Simulation summary

Formula; Symmetry; Case; Functional; Result
trigonal NaLaEuH6; P3; -; r2SCAN; "energy above hull 9 meV/atom; cohesive energy 2.95 eV/atom; density 4.42 g/cm³"
(1 0 0) orthorhombic MgYAl4 surface; Immm; 4.5 Å film; PBEsol; surface energy 1.19 J/m²
Sr2CrSbO6; C2/m; -; r²SCAN+U; "mean Bader basin volume (Sr) 15.5 Å³; mean Bader basin volume (Cr) 7.6 Å³; mean Bader basin volume (Sb) 8.4 Å³; mean Bader basin volume (O) 12.6 Å³"
triclinic C18H20O4; P-1; -; r²SCAN+rVV10 shifted to the HSE06 gap; "refractive index at 589 nm (at 35° from a) 1.58; refractive index at 589 nm (at 54° from c) 1.86; refractive index at 589 nm (at 36° from c) 1.88"